First-principles data

Y4PS3 (Cmmm) by r²SCAN → resistivity–mean free path product along the worst axis 17.2 ×10⁻¹⁶ Ω m²
Zn8Ru3Y3 (Immm) by r²SCAN → resistivity–mean free path product along the worst axis 32.4 ×10⁻¹⁶ Ω m²